Crystal	Symmetry	Functional	Remark	Result
monoclinic AgBi<sub>2</sub>Se<sub>3</sub>Cl	P2<sub>1</sub>/m, monoclinic	r2SCAN + spin-orbit coupling	The undoped crystal's own electrons and holes change the coefficient by 10 μV/K or more up to 10¹⁸ per cm³ at 600 K and up to 10¹⁹ at 900 K, and the second set's often at heavier doping and lower temperature too. Those values hang on the gap, and on giving electrons and holes the same relaxation time. r2SCAN usually makes a gap too narrow. HSE06 gives these bands a gap of 0.81 eV	intrinsic σ/τ at 300 K 0.00012 ×10¹⁸ per Ω m s; intrinsic σ/τ at 600 K 0.059 ×10¹⁸ per Ω m s; intrinsic σ/τ at 900 K 0.60 ×10¹⁸ per Ω m s
rhombohedral NaNbN<sub>2</sub> (sodium niobium nitride)	R-3m, rhombohedral	r2SCAN + spin-orbit coupling	-	ratio of a-axis electrical conductivity to relaxation time at 600 K without doping 5.5e-05 ×10¹⁸ per Ω m s; ratio of a-axis electrical conductivity to relaxation time at 900 K without doping 0.0074 ×10¹⁸ per Ω m s; intrinsic c-axis conductivity normalised by the relaxation time τ at 600 K 1e-05 ×10¹⁸ per Ω m s; intrinsic c-axis conductivity normalised by the relaxation time τ at 900 K 0.0018 ×10¹⁸ per Ω m s
tetragonal NiRhAs (nickel rhodium arsenide)	P4/nmm, tetragonal	r2SCAN + spin-orbit coupling	The undoped crystal's own electrons and holes change the coefficient by 10 μV/K or more up to 10²¹ per cm³ at 300 K, up to 10²¹ at 600 K and up to 10²¹ at 900 K, and the second set's often at heavier doping and lower temperature too. Those values, of which some even have their sign reversed, hang on the overlap, and on giving electrons and holes the same relaxation time. r2SCAN can close a real gap. HSE06 gives these bands no gap	ratio of a-axis electrical conductivity to relaxation time at 300 K without doping 240 ×10¹⁸ per Ω m s; ratio of a-axis electrical conductivity to relaxation time at 600 K without doping 240 ×10¹⁸ per Ω m s; ratio of a-axis electrical conductivity to relaxation time at 900 K without doping 240 ×10¹⁸ per Ω m s; intrinsic c-axis conductivity normalised by the relaxation time τ at 300 K 170 ×10¹⁸ per Ω m s; intrinsic c-axis conductivity normalised by the relaxation time τ at 600 K 170 ×10¹⁸ per Ω m s; intrinsic c-axis conductivity normalised by the relaxation time τ at 900 K 170 ×10¹⁸ per Ω m s
intermetallic IrBi2	P21/c	r2SCAN + spin-orbit coupling	The undoped crystal's own electrons and holes change the coefficient by 10 μV/K or more up to 10²⁰ per cm³ at 300 K, up to 10²⁰ at 600 K and up to 10²¹ at 900 K, and the second set's often at heavier doping and lower temperature too. Those values, of which some even have their sign reversed, hang on the overlap, and on giving electrons and holes the same relaxation time. HSE06 gives these bands a gap of 0.07 eV	undoped electrical conductivity over relaxation time along the best-conducting direction at 300 K 3.9 ×10¹⁸ per Ω m s; undoped electrical conductivity over relaxation time along the best-conducting direction at 600 K 8.1 ×10¹⁸ per Ω m s; undoped electrical conductivity over relaxation time along the best-conducting direction at 900 K 15 ×10¹⁸ per Ω m s; relaxation-time-normalized conductivity at 300 K (undoped, second-highest principal value) 3.8 ×10¹⁸ per Ω m s; relaxation-time-normalized conductivity at 600 K (undoped, second-highest principal value) 7.7 ×10¹⁸ per Ω m s; relaxation-time-normalized conductivity at 900 K (undoped, second-highest principal value) 14 ×10¹⁸ per Ω m s
monoclinic IrSbAs	P2<sub>1</sub>/c, monoclinic	HSE06 + spin-orbit coupling	-	undoped electrical conductivity over relaxation time along the best-conducting direction at 600 K 0.00012 ×10¹⁸ per Ω m s; undoped electrical conductivity over relaxation time along the best-conducting direction at 900 K 0.013 ×10¹⁸ per Ω m s; relaxation-time-normalized conductivity at 600 K (undoped, second-highest principal value) 6.9e-05 ×10¹⁸ per Ω m s; relaxation-time-normalized conductivity at 900 K (undoped, second-highest principal value) 0.0080 ×10¹⁸ per Ω m s; undoped conductivity-to-relaxation-time ratio in the third most conductive principal direction at 600 K 4e-05 ×10¹⁸ per Ω m s; undoped conductivity-to-relaxation-time ratio in the third most conductive principal direction at 900 K 0.0053 ×10¹⁸ per Ω m s
tetragonal CuAl<sub>3</sub>P<sub>2</sub>Se<sub>2</sub>	P-4m2, tetragonal	r2SCAN + spin-orbit coupling	The undoped crystal's own electrons and holes change the coefficient by 10 μV/K or more up to 10¹⁸ per cm³ at 900 K, and the second set's often at heavier doping and lower temperature too. Those values hang on the gap, and on giving electrons and holes the same relaxation time. r2SCAN usually makes a gap too narrow. HSE06 gives these bands a gap of 1.87 eV	intrinsic σ/τ at 600 K 0.00014 ×10¹⁸ per Ω m s; intrinsic σ/τ at 900 K 0.012 ×10¹⁸ per Ω m s
orthorhombic MgSiAsP	I2<sub>1</sub>2<sub>1</sub>2<sub>1</sub>, orthorhombic	HSE06 + spin-orbit coupling	-	intrinsic σ/τ at 900 K 3.9e-05 ×10¹⁸ per Ω m s
monoclinic dithallium tritelluride	C2/c, monoclinic	r2SCAN + spin-orbit coupling	The undoped crystal's own electrons and holes change the coefficient by 10 μV/K or more up to 10¹⁸ per cm³ at 600 K and up to 10¹⁹ at 900 K, and the second set's often at heavier doping and lower temperature too. Those values, of which some even have their sign reversed, hang on the gap, and on giving electrons and holes the same relaxation time. r2SCAN usually makes a gap too narrow. HSE06 gives these bands a gap of 0.68 eV	undoped conductivity-to-relaxation-time ratio in the third most conductive principal direction at 300 K 7.1e-05 ×10¹⁸ per Ω m s; undoped conductivity-to-relaxation-time ratio in the third most conductive principal direction at 600 K 0.037 ×10¹⁸ per Ω m s; undoped conductivity-to-relaxation-time ratio in the third most conductive principal direction at 900 K 0.43 ×10¹⁸ per Ω m s